First-principles data

r2SCAN meta-GGA run on Ba2Ag5Ga4 [C2/m] finished: average Bader volume per Ba atom = 29.1 Å³, average Bader volume per Ag atom = 24.9 Å³, average Bader volume per Ga atom = 20.4 Å³
r2SCAN meta-GGA run on perovskite SrIrO3 [Pnma] finished: compressive thermal stress along a per unit temperature rise in a fixed cell at 300 K = 2.5 MPa/K, temperature derivative of thermal pressure in the b direction at 300 K = 4.4 MPa/K, temperature derivative of thermal pressure in the c direction at 300 K = 4.6 MPa/K
r2SCAN+rVV10 run on ReTcS4 [P-1] finished: density of states effective mass of holes = 2.1 mₑ, effective density of states in the valence band at 300 K = 7.5e+19 cm^-3, energy separation between the two highest valence bands = 0.24 eV
r2SCAN meta-GGA run on GdFe3Al9 [C2/m] finished: heat of formation = -0.34 eV atom⁻¹
r2SCAN meta-GGA run on CaIn2 [P63/mmc], neutral vacancy on the calcium sublattice, Ca-rich finished: formation energy before geometry optimization = 1.96 eV
GW (G₀W₀@HSE06) run on InBN2 [P3m1], on the lattice of GaBN2 finished: calculated E_gap = 3.11 eV
HSE06 hybrid DFT run on Mn2Zr2CSn2 [I4/mmm], on the lattice of Mn2Zr2CGe2 (remark: doubtful: the run may have ended in a false, metastable or unconverged electronic or spin state) finished: net magnetization = 0.57 Bohr magnetons per atom
DFT (PBEsol) run on EuCuGa3(100) surface [I4mm], 4.2 Å film (remark: not the ground state) finished: degree of spin polarisation around EF = 35.27 %, maximum site-projected spin moment = 6.805 Bohr magnetons
r2SCAN meta-GGA run on La3Cu4Sn4 [Immm] finished: Drude plasma frequency = 2.77 eV, RMS Fermi velocity = 5.28 ×10⁵ m/s, figure of merit ρ0λ = 35.2 ×10⁻¹⁶ Ω m², ωp,min = 2.39 eV, ħω_p (max) = 3.38 eV, product of resistivity and electron mean free path along the most favourable axis = 24.4 ×10⁻¹⁶ Ω m²
r2SCAN + spin-orbit coupling run on SmOBr [P4/nmm], electrons finished: (S²σ/τ)_max at T = 300 K = 21 ×10¹⁰ W/(m K² s), (S²σ/τ)_max at T = 600 K = 58 ×10¹⁰ W/(m K² s), (S²σ/τ)_max at T = 900 K = 87 ×10¹⁰ W/(m K² s)
HSE06 hybrid DFT run on LiMgInO3(010) surface [Imm2], 8.6 Å film finished: surface ionisation energy = 6.25 eV
r2SCAN meta-GGA run on Na2SrNpO4 [P2/m] finished: first-neighbor distance r(Np–O) = 2.18 Å, first-neighbor distance r(Sr–O) = 2.48 Å, first-neighbor distance r(Na–O) = 2.49 Å
r2SCAN meta-GGA run on Pd7Au3In [P1] finished: mean atomic volume = 16.0 Å^3/atom
r2SCAN meta-GGA run on LaSc3 [Imm2] finished: La-5d N(EF) per eV per La atom = 0.88, La-4f N(EF) per eV per La atom = 0.18, Sc-3d N(EF) per eV per Sc atom = 1.31
optB88-vdW run on Sr3In4Ga2 [C2/m], (010) surface, 9.7 Å film finished: density of states within about 0.2 eV of the Fermi energy = 0.651 states/eV per atom
r2SCAN with HSE06 band edges run on silver sulfite [P21/c], carbon-on-oxygen substitution, site 4e at 0.35 0.22 0.78, in the growth that favours it most (remark: further charges may be stable) finished: midgap formation energy = 3.73 eV
r2SCAN meta-GGA run on BaAg2TiF8 [P2/m] finished: effective electron mass at 22° to the [10−1] direction = 7.7 mₑ, effective electron mass at 11° to the [101] direction = 9.1 mₑ, effective mass of electrons along the crystallographic b axis = 13 mₑ
HISS run on ordered Sn0.2Ge0.8S0.2Se0.8(11-20) surface [R3m], 3.9 Å film finished: calculated minimum direct band gap = 1.754 eV
r2SCAN meta-GGA run on Ca3P4O13 [C2/c] finished: average partial charge on calcium by Bader partitioning = 1.69 e, average partial charge on phosphorus by Bader partitioning = 3.88 e, average partial charge on oxygen by Bader partitioning = -1.58 e
DFT (PBEsol) run on Ir3B2 [Fdd2] finished: theoretical density = 16.94 g/cc, E_hull (compound itself excluded from the hull) = 50 meV/atom, total DOS at the Fermi energy = 0.61 per eV per atom
r2SCAN meta-GGA run on Sr3Ir4Sn13 [Pm-3n] finished: theoretical density = 8.89 g/cc
r2SCAN meta-GGA run on ZB gallium arsenide, arsenic–gallium divacancy finished: metastable ε(−1/0) − Ev = 0.68 eV, metastable ε(−2/−1) − Ev = 0.33 eV
r2SCAN meta-GGA run on magnesium silicide [P-62m] finished: elastic stiffness C11 = 122 GPa, elastic stiffness C12 = 36.6 GPa, elastic stiffness C13 = 29.8 GPa, elastic stiffness C33 = 116 GPa, elastic stiffness C44 = 30.4 GPa
r2SCAN meta-GGA run on Sc4Co3In [P4/mmm] finished: magnetic Curie temperature = 551 K, MFA critical temperature Tc = 773 K, θCW = 765 K